Computed values

At the MACE-MPA-0 (machine-learned potential) level, D019 trititanium aluminide shows a unit cell volume of 132.8 Å³ and a number of atoms in the cell of 8.
At the PET-OMat-S (machine-learned potential) level, CuNiS2Se2 in P2/m, monoclinic shows a unit cell volume (Z = 1) of 105.4 Å³ and a volume per atom of 17.57 Å³.
According to DFT (r2SCAN), BiLu3O3 in C2/m, monoclinic has a unit cell volume of 493.7 Å³ and a number of atoms in the cell of 28.
According to DFT-PBE, BPt2Y in P6222, hexagonal has a unit cell volume (12 atoms) of 198.0 Å³.
According to OFR2, Al3Hf2Pd in R-3m, rhombohedral has a unit cell volume (hexagonal axes) of 299.3 Å³, a number of formula units Z of 3 and a volume per atom of 16.63 Å³.
According to DFT-PBE, CdGeO5Sr2 in Pmm2, orthorhombic has a unit cell volume of 142.9 Å³, a number of atoms in the cell of 9 and a volume per atom of 15.87 Å³.
According to PET-OMat-S (machine-learned potential), cubic perovskite SrCoO3 in Pm-3m has a unit cell volume (5 atoms) of 57.60 Å³ and a volume per atom of 11.52 Å³.
According to DFT (r2SCAN), LiO2Tl in I41/amd, tetragonal has a unit cell volume (Z = 4) of 190.7 Å³ and a volume per atom of 11.92 Å³.
At the MACE-MPA-0+D3(BJ) (machine-learned potential) level, Al4InSb5 in Imm2, orthorhombic shows a unit cell volume of 598.3 Å³ and a number of formula units Z of 2.
According to DFT (r2SCAN), Ba6Sr20MgO26 in Cm has a unit cell volume of 1956 Å³ and a number of atoms in the cell of 106.
At the r²SCAN+D3(BJ) level, corundum-type indium oxide in R-3c, rhombohedral shows a unit cell volume (hexagonal axes) of 379.6 Å³ and a number of formula units Z of 6.
According to DFT-PBEsol, In3Te2 in C2/m has a unit cell volume of 297.5 Å³ and a number of atoms in the cell of 10.
According to DFT (r2SCAN), AlBHf2 in P63/mmc, hexagonal has a unit cell volume (8 atoms) of 143.0 Å³.
At the DFT (r2SCAN) level, Al4InN5 in Cmc21, orthorhombic shows a unit cell volume of 451.2 Å³ and a number of formula units Z of 4.
At the PET-OMAD-S (machine-learned potential) level, In4S3Si in Pmmm, orthorhombic shows a unit cell volume (8 atoms) of 171.3 Å³ and a volume per atom of 21.42 Å³.
At the hybrid DFT (HSE06) level, Cl6Na2Th in P42/mnm, tetragonal shows a unit cell volume of 540.9 Å³ and a number of atoms in the cell of 18.
According to optB86b-vdW, AsPTe3 in C2/m, monoclinic has a unit cell volume of 540.8 Å³ and a number of formula units Z of 4.
According to DFT (r2SCAN), Ca2CoH6 in Fm-3m, cubic has a unit cell volume of 339.8 Å³, a number of formula units Z of 4 and a volume per atom of 9.440 Å³.
At the DFT-PBEsol level, NiTa in Pnma, orthorhombic shows a unit cell volume of 113.2 Å³ and a number of atoms in the cell of 8.
According to HISS+SOC, HfTa2W3 in Cmmm, orthorhombic has a unit cell volume of 207.0 Å³, a number of formula units Z of 2 and a volume per atom of 17.25 Å³.
At the r²SCAN+D4 level, Cs3BiBr6 in Fm-3m shows a unit cell volume (Z = 4) of 1892 Å³.
According to MACE-MPA-0 (machine-learned potential), Li2O6TeTi in R3, rhombohedral has a unit cell volume (hexagonal axes) of 334.2 Å³ and a number of formula units Z of 3.
At the WC level, Mg2Zn2S3Se in Amm2 shows a unit cell volume of 346.5 Å³ and a number of formula units Z of 2.
At the DFT (r2SCAN) level, HfN2Ti in I41/amd, tetragonal shows a unit cell volume of 170.5 Å³ and a number of formula units Z of 4.
At the DFT-PBEsol level, AlC2NbTi2 in P3m1, trigonal shows a unit cell volume of 152.5 Å³ and a number of formula units Z of 2.
According to DFT (r2SCAN), Rh5Pt7 in C2/m has a unit cell volume (Z = 2) of 353.3 Å³.
At the WC level, CaClPSr in P4/mmm, tetragonal shows a unit cell volume (Z = 1) of 105.6 Å³ and a volume per atom of 26.40 Å³.
At the DFT (r2SCAN) level, KDy(SO4)2·H2O in P21/c shows a unit cell volume (Z = 4) of 744.6 Å³ and a volume per atom of 12.41 Å³.
At the DFT-PBE level, TiNiPt2 in I4/mmm shows a unit cell volume (8 atoms) of 114.3 Å³.
At the DFT (r2SCAN) level, As2BaMg2 in Fddd, orthorhombic shows a unit cell volume of 1095 Å³ and a number of formula units Z of 8.
At the PET-OMat-S (machine-learned potential) level, Nb3S3Se3Ta in Pm, monoclinic shows a unit cell volume (10 atoms) of 195.7 Å³.
According to hybrid DFT (HSE06), Sc4IrAg3 in P4/mmm has a unit cell volume (8 atoms) of 153.4 Å³.